DFT results

Crystal  Space group  Theory  Remark  Result
CaMg3Bi2N6  P1  r2SCAN+D3(BJ)-ATM  -  volume of the conventional unit cell 182.0 Å³; number of atoms in the cell 12; volume per atom 15.17 Å³
Li2La2SnSi2  Cmc21  PET-OMat-S (machine-learned potential)  -  volume of the conventional unit cell 640.3 Å³; number of formula units Z 4
magnesium titanium oxide Mg2TiO4  No. 122  DFT-PBEsol  -  volume of the conventional unit cell 353.2 Å³; number of formula units Z 4
niobium nickel silicide NbNi6Si  No. 123  DFT-r2SCAN  -  conventional cell volume (Z = 1) 90.02 Å³; volume per atom 11.25 Å³
Y2C3N6  No. 12  PET-OMAD-S (machine-learned potential)  -  cell volume V (22 atoms) 274.9 Å³
lutetium indium sulfide Lu3InS6  No. 146  WC  -  unit cell volume (hexagonal axes) 685.9 Å³; number of atoms in the cell 30; volume per atom 22.86 Å³
Zr-Pd-Ag compound Zr2Pd3Ag  No. 99  AM05  -  unit cell volume (6 atoms) 102.5 Å³
tungsten molybdenum oxide WMoO6  No. 11  r2SCAN+U  -  unit-cell volume (16 atoms) 206.7 Å³; volume per atom 12.92 Å³
ecandrewsite (ZnTiO3)  -  r2SCAN+rVV10  -  volume of the unit cell (hexagonal axes) 306.4 Å³; number of atoms in the cell 30
lead tin oxide PbSnO3  No. 140  DFT-HSE06  -  volume of the unit cell 268.9 Å³; number of formula units Z 4
La-Zn-Al compound La3Zn3Al2  No. 63  DFT-r2SCAN  -  unit cell volume 771.5 Å³; number of atoms in the cell 32; volume per atom 24.11 Å³
Sc2AsSb  No. 123  MACE-MPA-0 (machine-learned potential)  -  unit cell volume 93.01 Å³; number of formula units Z 1
Y3Cu3SiGe2  No. 189  PET-OMat-S (machine-learned potential)  -  unit cell volume (Z = 1) 166.8 Å³
Y2TeO6  R-3  MACE-MPA-0 (machine-learned potential)  -  volume of the conventional unit cell (hexagonal axes, Z = 3) 476.9 Å³
PbTi2SnO6  Amm2  DFT-PBEsol  -  unit cell volume (20 atoms) 261.5 Å³
CaAgCuCl4  Pnma  DFT-r2SCAN  -  conventional cell volume (Z = 4) 672.6 Å³
Ba-Pt compound Ba7Pt5  No. 12  r2SCAN+rVV10  -  cell volume (Z = 2) 828.7 Å³
C2H7NS  No. 9  PET-OMat-S+D3(BJ) (machine-learned potential)  -  unit-cell volume (Z = 4) 409.6 Å³
SnHfSi2O8  No. 12  DFT-PBEsol  -  unit cell volume 240.7 Å³; number of formula units Z 2
Cs4Ca4Br7Cl5  No. 6  DFT-PBE  -  unit-cell volume 715.2 Å³; number of atoms in the cell 20
β-HgS  No. 216  DFT-PBEsol  -  conventional cell volume (Z = 4) 204.2 Å³; volume per atom 25.53 Å³
vanadium sulfide V2S5  No. 139  PET-OMAD-S (machine-learned potential)  -  volume of the conventional unit cell (Z = 2) 394.8 Å³
cesium platinum hydride Cs3PtH  No. 221  r2SCAN+rVV10  -  unit cell volume (5 atoms) 169.7 Å³
Heusler LiAg2Sn  Fm-3m  DFT-PBEsol  -  unit-cell volume 281.0 Å³; number of atoms in the cell 16
HfZrMo4  F-43m  MS2  -  volume of the unit cell 429.3 Å³; number of formula units Z 4
strontium copper oxide SrCu2O2  No. 141  rigid-ion Morse (force field)  doubtful: it relaxed to a cell whose proportions differ from the given one's by over 8%  cell volume (Z = 4) 273.4 Å³; volume per atom 13.67 Å³
SiGeO4  I-4  DFT-PBEsol  -  unit cell volume 184.5 Å³; number of atoms in the cell 12
GdN  Fm-3m  DFT-PBEsol  -  unit cell volume 119.4 Å³; number of formula units Z 4
In-Al-Bi compound InAlBi2  No. 115  DFT-PBE  -  unit-cell volume (4 atoms) 146.3 Å³; volume per atom 36.58 Å³
Ir-Rh-Cu compound Ir3RhCu  No. 8  PET-OMat-S (machine-learned potential)  -  unit cell volume 139.4 Å³; number of formula units Z 2
BaZnLa2O5  Immm  OFR2  -  volume of the unit cell (Z = 2) 276.6 Å³
TiAlBr2Cl4  No. 2  DFT-PBEsol  -  unit cell volume 179.0 Å³; number of formula units Z 1; volume per atom 22.38 Å³